[r²SCAN + spin-orbit coupling] ordered Hg0.5Zn0.5S in Pna21, orthorhombic: valence spin splitting = 0.00 meV, valence spin splitting coefficient α = 0.07 eV Å, conduction spin splitting = 0.00 meV
[r²SCAN + spin-orbit coupling] aluminum oxychloride in Pmmn, orthorhombic: valence spin splitting = 0.00 meV, valence spin splitting coefficient α = 0.00 eV Å, conduction spin splitting = 0.00 meV, conduction spin splitting coefficient α = 0.00 eV Å
[r²SCAN + spin-orbit coupling] SnInTlBr6 in P312, trigonal: valence spin splitting = 33 meV, valence spin splitting coefficient α = 0.22 eV Å, conduction spin splitting = 150 meV
[r²SCAN + spin-orbit coupling] Zr3Br4Cl2 in P3m1, trigonal: valence spin splitting = 1 meV, conduction spin splitting = 8 meV
[r²SCAN + spin-orbit coupling] Sn2Pt2VY in Pmn21, orthorhombic: valence spin splitting = 0.00 meV, valence spin splitting coefficient α = 0.05 eV Å, conduction spin splitting = 9 meV, conduction spin splitting coefficient α = 0.26 eV Å
[r²SCAN + spin-orbit coupling] RhLi5O4 in P2/m, monoclinic: valence spin splitting = 0.00 meV, valence spin splitting coefficient α = 0.00 eV Å, conduction spin splitting = 0.00 meV, conduction spin splitting coefficient α = 0.00 eV Å
[r²SCAN + spin-orbit coupling] C13H8Br2ClN3O2 in P-1, triclinic: valence spin splitting = 0.00 meV, valence spin splitting coefficient α = 0.00 eV Å, conduction spin splitting = 0.00 meV, conduction spin splitting coefficient α = 0.00 eV Å
[r²SCAN + spin-orbit coupling] K3ScP2O8 in P-3, trigonal: valence spin splitting = 0.00 meV, valence spin splitting coefficient α = 0.00 eV Å, conduction spin splitting = 0.00 meV, conduction spin splitting coefficient α = 0.00 eV Å
[r²SCAN + spin-orbit coupling] Re2CaBa2N6 in C2/m, monoclinic: valence spin splitting = 0.00 meV, valence spin splitting coefficient α = 0.00 eV Å, conduction spin splitting = 0.00 meV, conduction spin splitting coefficient α = 0.00 eV Å
[r²SCAN + spin-orbit coupling] C10H6Cu2N4 in C2/c, monoclinic: valence spin splitting = 0.00 meV, valence spin splitting coefficient α = 0.00 eV Å, conduction spin splitting = 0.00 meV, conduction spin splitting coefficient α = 0.00 eV Å
[r²SCAN + spin-orbit coupling] Zn4(C2O4)(PO4)2·2H2O in P21/c, monoclinic: valence spin splitting = 0.00 meV, valence spin splitting coefficient α = 0.00 eV Å, conduction spin splitting = 0.00 meV, conduction spin splitting coefficient α = 0.00 eV Å
[r²SCAN + spin-orbit coupling] BiAsS3 in Pnma, orthorhombic: valence spin splitting = 0.00 meV, valence spin splitting coefficient α = 0.00 eV Å, conduction spin splitting = 0.00 meV, conduction spin splitting coefficient α = 0.00 eV Å
[r²SCAN + spin-orbit coupling] C20H13IO2S in P-1, triclinic: valence spin splitting = 0.00 meV, valence spin splitting coefficient α = 0.00 eV Å, conduction spin splitting = 0.00 meV, conduction spin splitting coefficient α = 0.00 eV Å
[r²SCAN + spin-orbit coupling] MgHgSe2 in P1: valence spin splitting = 33 meV, valence spin splitting coefficient α = 0.57 eV Å, conduction spin splitting = 0.00 meV, conduction spin splitting coefficient α = 0.23 eV Å
[r²SCAN + spin-orbit coupling] CeZnN2 in R-3m: valence spin splitting = 0.00 meV, valence spin splitting coefficient α = 0.00 eV Å, conduction spin splitting = 0.00 meV, conduction spin splitting coefficient α = 0.00 eV Å
[r²SCAN + spin-orbit coupling] ordered Ba0.25Ca0.75Se in P4/mmm, tetragonal: valence spin splitting = 0.00 meV, valence spin splitting coefficient α = 0.00 eV Å, conduction spin splitting = 0.00 meV, conduction spin splitting coefficient α = 0.00 eV Å
[r²SCAN + spin-orbit coupling] Rb2HfSeS2 in Cmcm: valence spin splitting = 0.00 meV, valence spin splitting coefficient α = 0.00 eV Å, conduction spin splitting = 0.00 meV, conduction spin splitting coefficient α = 0.00 eV Å
[r²SCAN + spin-orbit coupling] Bi2Ag3K2Fr in R-3m, rhombohedral: valence spin splitting = 0.00 meV, valence spin splitting coefficient α = 0.00 eV Å, conduction spin splitting = 0.00 meV, conduction spin splitting coefficient α = 0.00 eV Å
[r²SCAN + spin-orbit coupling] Ca3K2Cl8 in C2/m, monoclinic: valence spin splitting = 0.00 meV, valence spin splitting coefficient α = 0.00 eV Å, conduction spin splitting = 0.00 meV, conduction spin splitting coefficient α = 0.00 eV Å
[r²SCAN + spin-orbit coupling] C14H34N12O12S4 in P-1, triclinic: valence spin splitting = 0.00 meV, valence spin splitting coefficient α = 0.00 eV Å, conduction spin splitting = 0.00 meV, conduction spin splitting coefficient α = 0.00 eV Å
[r²SCAN + spin-orbit coupling] TlIF6 in R-3m: valence spin splitting = 0.00 meV, valence spin splitting coefficient α = 0.00 eV Å, conduction spin splitting = 0.00 meV, conduction spin splitting coefficient α = 0.00 eV Å
[r²SCAN + spin-orbit coupling] YCaNaH6 in P-6, hexagonal: valence spin splitting = 0.00 meV, conduction spin splitting = 9 meV
[r²SCAN + spin-orbit coupling] C16H14Ag4I5N in Pc, monoclinic: valence spin splitting = 3 meV, valence spin splitting coefficient α = 0.08 eV Å, conduction spin splitting = 0.00 meV
[r²SCAN + spin-orbit coupling] C13H7ClN2O2 in P-1, triclinic: valence spin splitting = 0.00 meV, valence spin splitting coefficient α = 0.00 eV Å, conduction spin splitting = 0.00 meV, conduction spin splitting coefficient α = 0.00 eV Å